Simulation summary

Within r2SCAN+rVV10, BaSb2F12 (P-1) is found to have a field gradient Vzz (Ba) of -3.70 ×10²¹ V/m², a field gradient's asymmetry (Ba) of 0.79, a quadrupole coupling size (Ba) of 21.1 MHz, a highest NQR line (Ba) of 11.6 MHz, a field gradient Vzz (Sb) of 2.92 ×10²¹ V/m² and a field gradient's asymmetry (Sb) of 0.87.
Within DFT (r2SCAN), CoPTe (Pmn2_1) is found to have a field gradient Vzz (Te) of 21.4 ×10²¹ V/m² and a field gradient's asymmetry (Te) of 0.76.
Within DFT (r2SCAN), La2Pd9Al16 (Immm) is found to have a field gradient Vzz (La) of -8.52 ×10²¹ V/m², a field gradient's asymmetry (La) of 0.05, a quadrupole coupling size (La) of 42.4 MHz and a highest NQR line (La) of 9.09 MHz.
Within DFT (r2SCAN), Hf2Co3Ru (R-3m) is found to have a field gradient Vzz (Hf) of 2.06 ×10²¹ V/m², a field gradient's asymmetry (Hf) of 0.00, a quadrupole coupling size (Hf) of 168 MHz, a highest NQR line (Hf) of 36.0 MHz, a field gradient Vzz (Ru) of -7.74 ×10²¹ V/m² and a field gradient's asymmetry (Ru) of 0.00.
CuHgMn2O6 (C2/m) was studied in r2SCAN+U, where its field gradient Vzz (Cu) equals -8.21 ×10²¹ V/m², its field gradient's asymmetry (Cu) equals 0.22, its quadrupole coupling size (Cu) equals 43.7 MHz, its highest NQR line (Cu) equals 22.0 MHz and its field gradient Vzz (Mn) equals -3.14 ×10²¹ V/m².
Ba2PtBi6 (P-3m1) was studied in r2SCAN+rVV10, where its field gradient Vzz (Ba) equals 3.23 ×10²¹ V/m², its field gradient's asymmetry (Ba) equals 0.00, its quadrupole coupling size (Ba) equals 18.4 MHz, its highest NQR line (Ba) equals 9.21 MHz, its field gradient Vzz (Bi) equals 34.9 ×10²¹ V/m² and its field gradient's asymmetry (Bi) equals 0.87.
Y3Pd2PtSn3 (P-62m) was studied in DFT (r2SCAN), where its field gradient Vzz (Y) equals -1.58 ×10²¹ V/m², its field gradient's asymmetry (Y) equals 0.50, its field gradient Vzz (Pd) equals 12.0 ×10²¹ V/m², its field gradient's asymmetry (Pd) equals 0.00, its quadrupole coupling size (Pd) equals 192 MHz and its highest NQR line (Pd) equals 57.5 MHz.
Within DFT (r2SCAN), Sr2Ir2Ge (C2/c) is found to have a field gradient Vzz (Sr) of 11.7 ×10²¹ V/m², a field gradient's asymmetry (Sr) of 0.78, a quadrupole coupling size (Sr) of 86.1 MHz, a highest NQR line (Sr) of 13.6 MHz, a field gradient Vzz (Ge) of -10.3 ×10²¹ V/m² and a field gradient's asymmetry (Ge) of 0.39.
Ca3Ag2Ge3 (Cmcm) was studied in DFT (r2SCAN), where its field gradient Vzz (Ag) equals 8.11 ×10²¹ V/m² and its field gradient's asymmetry (Ag) equals 0.61.
MgRhAuIn (P4mm) was studied in DFT (r2SCAN), where its field gradient Vzz (In) equals -1.54 ×10²¹ V/m², its field gradient's asymmetry (In) equals 0.00, its quadrupole coupling size (In) equals 28.7 MHz and its highest NQR line (In) equals 4.78 MHz.
Within DFT (r2SCAN), CaYIr2Ge4 (Immm) is found to have a field gradient Vzz (Ca) of 1.07 ×10²¹ V/m², a field gradient's asymmetry (Ca) of 0.78, a quadrupole coupling size (Ca) of 1.06 MHz, a highest NQR line (Ca) of 0.212 MHz, a field gradient Vzz (Y) of 7.72 ×10²¹ V/m² and a field gradient's asymmetry (Y) of 0.60.
Within DFT (r2SCAN), Sn2Ta2O7 (Fd-3m) is found to have a field gradient Vzz (Sn) of -24.9 ×10²¹ V/m², a field gradient's asymmetry (Sn) of 0.00, a field gradient Vzz (Ta) of -2.34 ×10²¹ V/m², a field gradient's asymmetry (Ta) of 0.00, a quadrupole coupling size (Ta) of 179 MHz and a highest NQR line (Ta) of 38.4 MHz.